Computed values

* beta-Ta (space group P42/mnm): PBE unit cell volume (30 atoms) 560.2 Å³
* Ga7P4As2Sb (space group No. 8): PBE+D3(BJ) unit cell volume 627.3 Å³, number of atoms in the cell 28
* Ga3Co2Lu3 (space group No. 63): r2SCAN+rVV10 volume of the unit cell (32 atoms) 578.6 Å³
* Al3Rh (space group No. 194): OFR2 unit cell volume (Z = 2) 120.6 Å³
* CsRb3Pd2H4 (space group Amm2): LDA cell volume V 438.7 Å³, number of formula units Z 2
* LaSiAl (space group No. 194): vdW-DF-cx unit cell volume (Z = 2) 135.7 Å³
* silver(III) fluoride (space group No. 167): r2SCANh unit cell volume (hexagonal axes, Z = 6) 341.3 Å³
* CoSrSb2 (space group No. 11): r2SCAN+rVV10 unit cell volume (8 atoms) 206.2 Å³, volume per atom 25.77 Å³
* ScGeTe3 (space group No. 11): r2SCAN+rVV10 cell volume 296.2 Å³, number of atoms in the cell 10
* Pt3MoSi5 (space group No. 156): r2SCAN unit cell volume (Z = 1) 146.3 Å³
* CuAu-ordered Ga2PAs (space group P-4m2): PET-OMat-S (machine-learned potential) cell volume V 89.15 Å³, number of atoms in the cell 4
* NaICl2 (space group C2/c): PBEsol unit cell volume 479.7 Å³, number of atoms in the cell 16
* ZnHgTe2 (space group No. 160): PET-OMAD-S (machine-learned potential) cell volume (hexagonal axes) 374.7 Å³, number of formula units Z 3
* Cu6PbO8 (space group No. 225): r2SCAN+U volume of the conventional unit cell 794.4 Å³, number of atoms in the cell 60
* zinc(II) oxide (space group No. 63): r2SCAN unit cell volume 166.7 Å³, number of atoms in the cell 16, volume per atom 10.42 Å³
* germanium carbide (space group No. 136): GAM unit cell volume 101.7 Å³, number of formula units Z 4